Formula & Theory & Remark & Result \\
\hline
P-31m Ta2N (10-10)/I-43d Bi4Si3O12 (100) stack & r²SCAN+rVV10 & this method failed a lab check: work of separation & work of separation 2.97 J/m² \\
Fm-3m Ca(110) on P4/mmm MnIr(110) & r²SCAN+rVV10 & - & work of separation 2.59 J/m²; shortest distance across 2.93 Å; contact potential -1.94 eV \\
Fm-3m Ag(100) on P4/nmm LaOBr(001) & r²SCAN+rVV10 & this method failed a lab check: work of separation & work of separation 0.387 J/m² \\
P-31c Ti6O (0001)/Fm-3m K2S (111) stack & r²SCAN+rVV10 & this method failed a lab check: work of separation & work of separation 0.646 J/m² \\
P42/mnm RuO2 (110)/P6422 TaSi2 (0001) stack, coincidence cell 2 & r²SCAN+rVV10 & - & work of separation 3.22 J/m²; shortest distance across 1.70 Å; contact potential 1.20 eV \\
Pm-3m MgPd (110)/Pm-3m NbIr3 (110) stack & r²SCAN+rVV10 & - & work of separation 3.71 J/m²; shortest distance across 2.55 Å; contact potential -0.47 eV \\
P42/nmc HgI2 (001)/Fddd Ag2SeO4 (001) stack & r²SCAN+rVV10 & - & work of separation 0.31 J/m²; shortest distance across 3.09 Å; interface dipole -0.98 eV \\
P63mc InN(11-20) on F-43m BeTe(110) & r²SCAN+rVV10 & - & work of separation 0.92 J/m²; shortest distance across 1.57 Å; interface dipole 0.06 eV \\
P3121 Te(10-10) on R-3m SrNiF6(11-20) & r²SCAN+rVV10 & - & work of separation 0.490 J/m²; shortest distance across 2.70 Å; interface dipole -2.67 eV \\
Cmm2 V2MoO8 (010)/P63mc CuI (10-10) stack & r²SCAN+rVV10 & - & work of separation 0.63 J/m²; shortest distance across 1.90 Å; interface dipole 2.10 eV \\
C2/m AlNbO4 (110)/Fd-3m La2Hf2O7 (110) stack & r²SCAN+rVV10 & - & work of separation 1.15 J/m²; shortest distance across 1.85 Å; interface dipole 1.12 eV \\
Pnma Cr3C2 (001)/P6/mmm HfB2 (11-20) stack & r²SCAN+rVV10 & - & work of separation 5.41 J/m²; shortest distance across 1.72 Å; contact potential 0.30 eV \\
Fddd TiGe2 (010)/Fd-3m LiGa (111) stack & r²SCAN+rVV10 & - & work of separation 1.27 J/m²; shortest distance across 2.57 Å; contact potential 1.49 eV \\
Fm-3m Ir (100)/Fm-3m CrN (100) stack & r²SCAN+rVV10 & this method failed a lab check: work of separation & work of separation 2.86 J/m² \\
R-3m Bi2Se3 (0001)/F-43m InP (111)B stack & r²SCAN+rVV10 & - & work of separation 0.28 J/m²; shortest distance across 3.58 Å; interface dipole -0.09 eV \\
P-3m1 Cs2PtC2(10-10) on P212121 As2O5(100) & r²SCAN+rVV10 & - & work of separation 1.21 J/m²; shortest distance across 2.71 Å; interface dipole -5.88 eV \\
Fm-3m PbTe (111)/I4/mcm TlInSe2 (100) stack & r²SCAN+rVV10 & - & work of separation 0.208 J/m²; shortest distance across 3.26 Å; interface dipole -0.0565 eV \\
P42/nmc HfO2 (001)/P4/nmm Bi2OS2 (001) stack & r²SCAN+rVV10 & - & work of separation 0.378 J/m²; shortest distance across 2.85 Å; interface dipole 0.272 eV \\
P41212 Ti5Si4 (001)/I4/mmm Ca4Bi2O (001) stack & r²SCAN+rVV10 & this method failed a lab check: work of separation & work of separation 1.50 J/m² \\
Fm-3m Al(100) on R32 Ni3Se2(10-11) & r²SCAN+rVV10 & - & work of separation 1.63 J/m²; shortest distance across 2.32 Å; contact potential -0.271 eV \\
R-3m KLaTe2 (0001)/R-3c Al2O3 (0001) stack & r²SCAN+rVV10 & - & work of separation 0.829 J/m²; shortest distance across 2.45 Å; interface dipole -2.10 eV \\
P6/mmm NdGa2(0001) on P4/mmm FePt(100) & r²SCAN+rVV10 & - & work of separation 4.23 J/m²; shortest distance across 2.89 Å; contact potential -1.17 eV \\
Im-3m V(100) on F-43m CdTe(100) & r²SCAN+rVV10 & this method failed a lab check: work of separation & work of separation 1.99 J/m² \\
Pmn21 Ag3PS4(100) on P42/mnm SnO2(110) & r²SCAN+rVV10 & - & work of separation 0.945 J/m²; shortest distance across 2.31 Å; interface dipole -1.13 eV \\